Computed values

Calculations on monoclinic La₄Rh₂In₅ (P2/m) with r²SCAN yield a ΔE_hull of 79 meV atom⁻¹, an atomization energy per atom of 4.19 eV per atom, a density of states at the Fermi level of 0.59 per eV per atom, a γ_bare of 15.4 mJ/(mol K²) and a D_calc of 7.42 g cm⁻³.
With r²SCAN, we obtain for Y3Ag4Sn4 (Immm) a ΔE_hull of 2 meV atom⁻¹, an atomization energy per atom of 3.90 eV per atom, a density of states at the Fermi level of 0.21 per eV per atom, a γ_bare of 5.4 mJ/(mol K²), a D_calc of 7.63 g cm⁻³ and an E_form (SOC) of -0.545 eV per atom.
With r²SCAN, we obtain for orthorhombic Li₄P₃ (Pnma) a ΔE_hull of 7 meV atom⁻¹, an atomization energy per atom of 3.01 eV per atom, a density of states at the Fermi level of 0.09 per eV per atom, a γ_bare of 1.54 mJ/(mol K²) and a D_calc of 1.82 g cm⁻³.
Calculations on monoclinic Sr₄Pt₂Al₃ (C2/m) with r²SCAN yield a ΔE_hull of 87 meV atom⁻¹, an atomization energy per atom of 3.90 eV per atom, a density of states at the Fermi level of 0.41 per eV per atom, a γ_bare of 8.73 mJ/(mol K²), a D_calc of 5.44 g cm⁻³ and an E_form (SOC) of -0.627 eV per atom.
Calculations on monoclinic GaAlSe₃ (Cc) with r2SCAN+rVV10 yield a phonon entropy S_ph(50 K) of 22.0 J/(mol K), a phonon entropy S_ph(100 K) of 60.5 J/(mol K), a phonon entropy S_ph(200 K) of 123.5 J/(mol K), a phonon entropy S_ph(298 K) of 167.5 J/(mol K), a phonon entropy S_ph(600 K) of 250.5 J/(mol K) and a phonon entropy S_ph(1000 K) of 313.5 J/(mol K).
With r²SCAN, we obtain for orthorhombic Ba₂AuSn₃ (Fmmm) a ΔE_hull of 0.0 meV atom⁻¹, an atomization energy per atom of 3.64 eV per atom, a density of states at the Fermi level of 0.22 per eV per atom, a γ_bare of 3.06 mJ/(mol K²), a D_calc of 6.77 g cm⁻³ and an E_form (SOC) of -0.768 eV per atom.
Calculations on monoclinic VRh₂Pt₄ (C2/m) with r²SCAN yield a ΔE_hull of 50 meV atom⁻¹, an atomization energy per atom of 5.77 eV per atom, a density of states at the Fermi level of 0.97 per eV per atom, a γ_bare of 16.03 mJ/(mol K²), a D_calc of 17.01 g cm⁻³ and an E_coh (SOC) of 5.41 eV per atom.
With r²SCAN, we obtain for tetragonal CoPaON (P4/mmm) a ΔE_hull of 692 meV atom⁻¹, an atomization energy per atom of 6.26 eV per atom, a density of states at the Fermi level of 0.55 per eV per atom, a γ_bare of 5.20 mJ/(mol K²), a D_calc of 10.4 g cm⁻³ and an E_form (SOC) of -1.589 eV per atom.
Calculations on orthorhombic ZnGa₂O₄ (Imma) with r²SCAN yield a C_V at 50 K of 14.0 J/(mol K), a C_V at 100 K of 48.3 J/(mol K), a C_V at 200 K of 103.6 J/(mol K), a C_V at 298 K of 133.0 J/(mol K), a C_V at 600 K of 161.7 J/(mol K) and a C_V at 1000 K of 170.1 J/(mol K).
With PBEsol, we obtain for Nb3Rh (Pm-3n) a linear CTE α_avg (300 K) of 5.674 ppm/K, a Grüneisen parameter at 300 K of 1.550, a constant-pressure heat capacity (Cp) at 300 K of 97.60 J/(mol K) and an entropy at 298.15 K of 133.24 J/(mol K).
Calculations on monoclinic Ba₆Pd₃Au (P2₁/m) with r²SCAN yield a ΔE_hull of 28 meV atom⁻¹, an atomization energy per atom of 3.32 eV per atom, a density of states at the Fermi level of 0.64 per eV per atom, a γ_bare of 15.0 mJ/(mol K²), a D_calc of 5.76 g cm⁻³ and an E_form (SOC) of -0.515 eV per atom.
Calculations on rhombohedral ZnC₂S₂O₆F₆ (R-3) with r2SCAN+rVV10 yield a C_V at 50 K of 71 J/(mol K), a C_V at 100 K of 133 J/(mol K), a C_V at 200 K of 216 J/(mol K), a C_V at 298 K of 269 J/(mol K), a C_V at 600 K of 357 J/(mol K) and a C_V at 1000 K of 394 J/(mol K).
Calculations on monoclinic TaVO₅ (P2₁/c) with a learned potential, harmonic, on a structure that the potential relaxed and DFT didn't yield an edge ratio ν_high/ν_low of the lowest-lying vibrational band gap predicted by an ML potential (1 for a gapless spectrum) of 1.41, a zero-point vibrational energy (ZPVE) from a machine-learning interatomic potential of 71.6 meV atom⁻¹ and a vibrational entropy at 298 K by a learned potential of 147.7 J/(mol K).
With r2SCAN+rVV10, we obtain for amorphous Sn42In31Ga27 oxide (remark: a learned potential made the glass) a S_vib(300 K) of 2.44 k_B per atom and a zero-point energy of 67.1 meV atom⁻¹.
Calculations on orthorhombic SrZn₂Sb₂ (Amm2) with r2SCAN+rVV10 yield a ΔE_hull of 65 meV atom⁻¹, an atomization energy per atom of 2.71 eV per atom, a density of states at the Fermi level of 0.08 per eV per atom, a γ_bare of 0.95 mJ/(mol K²), a D_calc of 5.63 g cm⁻³ and an E_form (SOC) of -0.528 eV per atom.
Calculations on a (110)-oriented tetragonal Hf₃TaMn₄ surface (P4/mmm) (4.4 Å film) with PBEsol+DMFT yield a γ of 123.60 mJ/(mol K²).